Simulation summary

silicon disulfide in P2_1/c by r²SCAN and r²SCAN+rVV10 → high-frequency relative permittivity 4.36, ionic dielectric constant 1.33, index of refraction 2.09, Δn 0.269, below-bandgap Fresnel reflectance 0.124, electronic polarisability 8.66 Å³ per formula unit
Y3Ag4Sn4 in Immm, (001) surface, ending in Y over 2 Ag and, on the other side, ending in YSn2 over Y by DFT (r2SCAN) → γ_avg 1.17 J/m^2, mean tensile surface stress τ (in-plane average) 1.3 N/m
MnInF3 in P-1 by r²SCAN+U+rVV10 → elastic constant C44 14.0 GPa, elastic constant C55 12.4 GPa, elastic constant C66 9.6 GPa, elastic constant C14 0.3 GPa, elastic constant C15 0.9 GPa, elastic constant C16 -3.0 GPa
CaNiSn2 in Cmcm by DFT (r2SCAN) → resistivity–mean free path product along the worst axis 20.5 ×10⁻¹⁶ Ω m²
BaO-terminated BaZrO3 (001)–TiN (001) interface by r²SCAN+rVV10 → interlayer distance at the interface 2.45 Å
CuV3O8 in P-1 by hybrid DFT (HSE06) → maximum absolute local magnetic moment on V (atomic-sphere integration) 0.76 Bohr magnetons, maximum absolute local magnetic moment on Cu (atomic-sphere integration) 0.74 Bohr magnetons
KRaBiTeO6 in P4/nmm by r²SCAN shifted to the HSE06 gap → refractive index at 589 nm (E ⊥ c) 2.18, index of refraction along c at a wavelength of 589 nm 2.17
Ba2RhIn in Amm2 by DFT (r2SCAN) → enthalpy of formation -0.37 eV/atom